Task: estimate the DFT (r2SCAN) result for VTi3C4 (space group #221).
Answer: total spin moment 0.00 μB per formula unit

Task: estimate the PBEsol+SOC result for GdMn2Si2 (space group I4/mmm) (remark: another spin order may be lower).
Answer: total spin moment 10.28 μB per formula unit

Q: What does r2SCAN+rVV10 give for NpPdKSe3 (space group #63)?
A: The total spin moment is 0.00 μB per formula unit.

Q: What does PBE0 give for inverse spinel Fe2CuO4 (space group #74)?
A: The total spin moment is 1.00 μB per formula unit.

Q: What does r2SCAN+U give for V2MgO4 (space group #88)?
A: The total spin moment is 0.00 μB per formula unit.

Task: estimate the DFT (r2SCAN) result for Sc8O7N (space group #225).
Answer: total spin moment 0.00 μB per formula unit

Task: estimate the r2SCAN+rVV10 result for CuS2 (space group #58).
Answer: total spin moment 0.00 μB per formula unit

Q: What does DFT (r2SCAN) give for GaIr2 (space group #55)?
A: The total spin moment is 0.00 μB per formula unit.

Q: What does r2SCANh give for CdCa7Ge16O40 (space group #8)?
A: The total spin moment is 0.00 μB per formula unit.

Task: estimate the DFT (r2SCAN) result for Y2In5Ge (space group Pmmm).
Answer: total spin moment 0.00 μB per formula unit

Q: What does r2SCAN+rVV10 give for CoSbS (space group P213)?
A: The total spin moment is 0.00 μB per formula unit.

Task: estimate the DFT (r2SCAN) result for MnNbB4 (space group #55).
Answer: total spin moment 0.00 μB per formula unit

Q: What does DFT (PBEsol) give for Co2NdAs2 (space group #139)?
A: The total spin moment is 4.81 μB per formula unit.

Q: What does r2SCAN+U give for Sr2CdPuO6 (space group P21/c)?
A: The total spin moment is 0.00 μB per formula unit.

Q: What does DFT (r2SCAN) give for Ir2SrAs2 (space group #139)?
A: The total spin moment is 0.00 μB per formula unit.

Q: What does r2SCAN+rVV10 give for Sn2AgLiSi3As6 (space group #23)?
A: The total spin moment is 0.00 μB per formula unit.